Simulation summary

Q: What does r2SCAN+U+rVV10 give for monoclinic PbMn₂I₆ in C2/m?
A: The magnetic moment is 0.00 μB per formula unit.

Q: What does r2SCANh give for orthorhombic CeFeO₃ in Pnma?
A: The net magnetic moment is 0.00 μB per formula unit.

Q: What does r2SCAN+D4 give for trigonal AuTeCl in P-3?
A: The magnetic moment per formula unit is 0.00 μB.

Task: estimate the BEEF-vdW result for orthorhombic LaMnAl in Imma.
Answer: magnetic moment per formula unit 0.00 μB

Task: estimate the r2SCAN result for PbFCl-type CaBrF.
Answer: total spin moment 0.00 μB/formula unit

Q: What does r2SCAN+U give for BeNiAs2O7 in P1 (remark: the magnetic order is undecided)?
A: The net magnetic moment is 2.00 μB/formula unit.

Task: estimate the r2SCAN result for monoclinic Sc₆RhZn₃ in P2₁/m.
Answer: total magnetic moment 0.69 μB/formula unit

Q: What does r2SCAN give for monoclinic ZnGa₂P₄ in P2₁?
A: The total spin moment per formula unit is 0.00 μB.

Task: estimate the rev-vdW-DF2 result for rhombohedral Rb₂Y₂S₃ in R-3m.
Answer: magnetic moment 0.00 μB/formula unit

Q: What does r2SCAN give for orthorhombic LiAgFeNbO₅ in Cmc2₁?
A: The total magnetic moment per formula unit is 0.00 μB.

Q: What does r2SCAN+U give for Mn3O4 in I41/amd?
A: The magnetic moment is 0.00 μB/formula unit.

Task: estimate the r2SCAN result for monoclinic Rh₁₄Cu₆Sn₉ in C2/m.
Answer: total spin moment 0.00 μB/formula unit